DFT results

- orthorhombic Hf₂ZrTiO₈ (space group Imm2): PBEsol unit cell volume 287.8 Å³, number of formula units Z 2
- Au2SnTe3 (space group Cmc21): PET-MAD-S 1.6 (machine-learned potential) unit cell volume 784.4 Å³, number of formula units Z 4, volume per atom 32.68 Å³
- monoclinic K₃Ta₂AsSe₁₁ (space group Cc): r2SCANh unit cell volume 1965 Å³, number of formula units Z 4, volume per atom 28.89 Å³
- orthorhombic SrYMg₄Pd₂ (space group Amm2): r2SCAN unit cell volume (16 atoms) 373.9 Å³, volume per atom 23.37 Å³
- tetragonal Ca₄PtSn₃ (space group P4/mmm): PBEsol unit cell volume 201.3 Å³, number of formula units Z 1
- monoclinic MgSc₂S₄ (space group C2/m): r2SCAN+rVV10 unit cell volume (Z = 6) 844.6 Å³, volume per atom 20.11 Å³
- tetragonal Cs₂PdI₂Br₄ (space group I4/mmm): rev-vdW-DF2 unit cell volume 642.5 Å³, number of formula units Z 2
- rhombohedral InGaTe₂ (space group R3m): r2SCAN unit cell volume (hexagonal axes) 830.9 Å³, number of formula units Z 6
- Ca2Ir2Al (space group Immm): PET-OMAD-S (machine-learned potential) unit cell volume 199.6 Å³, number of formula units Z 2
- Cs2PbCl4Br2 (space group I4/mmm): PET-MAD-S 1.6 (machine-learned potential) unit cell volume (Z = 2) 617.3 Å³
- B2 ScRu (space group Pm3̄m): LDA unit cell volume (2 atoms) 30.96 Å³
- HgTeI (space group P21/c): r2SCAN+rVV10 unit cell volume (12 atoms) 428.5 Å³
- GdAsO4 (space group I41/amd): PBE0 unit cell volume (24 atoms) 326.2 Å³, volume per atom 13.59 Å³
- trigonal Mg₄Zn₄S₅Se₃ (space group P3m1): PBEsol unit cell volume (16 atoms) 352.6 Å³
- CuZrO3 (space group Pc): r2SCAN unit cell volume (80 atoms) 901.6 Å³, volume per atom 11.27 Å³
- tetragonal ZnO (space group P4₂/mnm): r2SCAN+D3(BJ) unit cell volume 97.74 Å³, number of atoms in the cell 8
- CrMoB8 (space group C2/m): PBEsol unit cell volume (Z = 2) 157.1 Å³
- monoclinic ordered Ge₁.₅Si₁.₅N₄ (space group Pm): PBE unit cell volume 162.7 Å³, number of atoms in the cell 14
- orthorhombic BaAl₂Te₄ (space group Cccm): r2SCAN+rVV10 unit cell volume (Z = 4) 986.4 Å³
- CuAu-ordered InGaP2 (space group P-4m2): LDA unit cell volume (4 atoms) 88.94 Å³
- monoclinic Ca₂Fe₂N₃ (space group C2/m): PBEsol unit cell volume (14 atoms) 168.3 Å³
- orthorhombic Sr₃Au₄In (space group Immm): r2SCAN unit cell volume (Z = 2) 472.5 Å³, volume per atom 29.53 Å³
- rhombohedral NdLu₃Ti₄O₁₄ (space group R32): PBEsol unit cell volume (hexagonal axes, 66 atoms) 770.9 Å³
- cubic KVN₂ (space group Fd3̄m): PET-MAD-S 1.6+D3(BJ) (machine-learned potential) unit cell volume 547.3 Å³, number of formula units Z 8, volume per atom 17.10 Å³